C6H10ClN3 [C2/c, monoclinic] was studied in r²SCAN+rVV10, where its nearest neighbours (H–N) equals 1.02 Å, its nearest neighbours (C–H) equals 1.08 Å, its nearest neighbours (C–N) equals 1.33 Å and its nearest neighbours (H–Cl) equals 1.99 Å.

Within r²SCAN+rVV10, C10H18F6N4Si [P21/c] is found to have a field gradient Vzz (Si) of -0.30 ×10²¹ V/m² and a field gradient's asymmetry (Si) of 0.34.

a-Si–B–N (77 at.% Si, 5 at.% B and 18 at.% N, ρ = 2.387 g/cm³) was studied in r²SCAN+rVV10 (remark: a learned potential made the glass), where its harmonic heat capacity (500 K) equals 0.883 J/(g K) and its harmonic heat capacity (600 K) equals 0.917 J/(g K).

Rh2GeSb [P2_1/m, monoclinic] was studied in r²SCAN, where its volume equals 17.0 Å³/atom.

the AgZn2GaS4(001) surface [I-42m, tetragonal] (top layer a half layer of Zn, then 2 S, from the bulk band edges) was studied in HSE06, where its surface electron affinity equals 3.48 eV.

Within r²SCAN, Y2InGa9 [P4/mmm] is found to have a calculated band gap of 0.00 eV.

Within r²SCAN+rVV10, TlAcI4 [C2/m] is found to have an energy above hull of 94 meV/atom, a cohesive energy of 3.38 eV/atom, a density of 5.42 g/cm³ and a formation energy with spin-orbit coupling of -1.336 eV/atom.

CBrN [Pmmn, orthorhombic] (in the CIN lattice) was studied in DD-r²SCANH, where its calculated smallest direct gap equals 9.211 eV.

Within r²SCAN, CsAcO2 [R-3m, rhombohedral] is found to have an electrons per atom (filled shells, Cs 5p) of 5.9, a band centre from the valence band top (filled shells, Cs 5p) of -8.21 eV, an electrons per atom (filled shells, Ac 6d) of 1.2, a band centre from the valence band top (filled shells, Ac 6d) of -1.46 eV, an electrons per atom (filled shells, Ac 5f) of 0.5 and a band centre from the valence band top (filled shells, Ac 5f) of -1.11 eV.

Ge11Si [C2, monoclinic] was studied in CAM-B3LYP, where its calculated widest gap near the Fermi level equals 3.020 eV and its calculated gap between filled and empty levels equals 3.020 eV.

The (110) surface of Fe2PtPd [P4/mmm] (3.8 Å film) was studied in r²SCAN, where its spin polarisation near the Fermi level equals -69.72 % and its largest spin moment on one atom equals 3.313 μB.

HfTiS6 [Pm, monoclinic] (at a temperature of 300 K) was studied in r²SCAN+rVV10, where its lattice thermal conductivity (a) equals 7.9 W/(m K), its lattice thermal conductivity (b) equals 15 W/(m K) and its lattice thermal conductivity (c) equals 1.6 W/(m K).

NdRhSi2 [Cmcm, orthorhombic] was studied in r²SCAN, where its electron phonon coupling lambda equals 0.68, its three lowest branches share of lambda equals 33 %, its superconducting temperature without 4f moments equals 3.9 K, its superconducting temperature anisotropic without 4f moments equals 3.9 K, its superconducting temperature by McMillan's formula without 4f moments equals 4.4 K and its superconducting temperature by Allen and Dynes formula without 4f moments equals 4.5 K.

the Ir7Rh2(11-20) surface [P-31m, trigonal] (9.4 Å slab) was studied in PET-MAD-S 1.6 (machine-learned potential), where its surface energy equals 2.79 J/m2.

Pu2IBr3 [C2/m, monoclinic] was studied in r²SCAN+rVV10, where its volume equals 33.0 Å³/atom.

GaTeCl [Pnnm, orthorhombic] was studied in rev-vdW-DF2, where its density equals 4.45 g/cm³ and its energy above competing phases equals -47 meV/atom. As measured, GaTeCl (phase not stated) has a density of 4.17 g/cm³.

Within r²SCAN + spin-orbit coupling, SrAl2H2 [P-3m1, trigonal] (remark: The undoped crystal's own electrons and holes change the coefficient by 10 μV/K or more up to 10²⁰ per cm³ at 300 K, up to 10²⁰ at 600 K and up to 10²⁰ at 900 K, and the second set's often at heavier doping and lower temperature too. Those values, of which some even have their sign reversed, hang on the overlap, and on giving electrons and holes the same relaxation time. r2SCAN can close a real gap. HSE06 gives these bands no gap) is found to have a undoped Seebeck coefficient (a, 300 K) of -8 μV/K, a undoped Seebeck coefficient (a, 600 K) of -11 μV/K, a undoped Seebeck coefficient (a, 900 K) of -10 μV/K, a undoped Seebeck coefficient (c, 300 K) of -48 μV/K, a undoped Seebeck coefficient (c, 600 K) of -83 μV/K and a undoped Seebeck coefficient (c, 900 K) of -105 μV/K.

Within r²SCAN, LaPd2Si2 [I4/mmm, tetragonal] is found to have a volume of 18.3 Å³/atom.

CsSrScBr6 [P-31c] was studied in r²SCAN+rVV10, where its energy above hull equals 70 meV/atom, its cohesive energy equals 3.87 eV/atom and its density equals 3.40 g/cm³.

Within r²SCAN+rVV10, Ag2SnTe2S [Cmc2_1, orthorhombic] is found to have an electron density of states mass of 0.079 m_e, an effective density of conduction states at 300 K of 5.6e+17 per cm³, a distance to the next conduction band of 0.77 eV, a hole mass of 1.1 m_e, a hole density of states mass of 1.6 m_e and an effective density of valence states at 300 K of 5.1e+19 per cm³.

Within SCAN+rVV10, Ca2VO4 [I-42d] (spins ferromagnetic) is found to have a calculated band gap of 0.40 eV.

Ga-site Mg (Mg_{Ga}) in SrGaAlS4 [P4/nbm, tetragonal] was studied in r²SCAN with HSE06 band edges (remark: further charges may be stable), where its transition level above valence band (0/-1) equals 0.81 eV and its transition level below conduction band (0/-1) equals 2.93 eV.

Within r²SCAN, YMnScGaO6 [P31m, trigonal] is found to have a volume of 11.6 Å³/atom.

Within r²SCAN, Nb2Ru3Ge2 [R3m, rhombohedral] is found to have a rms displacement along one axis at 0 K (Nb) of 0.032 Å, a rms displacement along one axis at 0 K (Ru) of 0.031 Å and a rms displacement along one axis at 0 K (Ge) of 0.038 Å.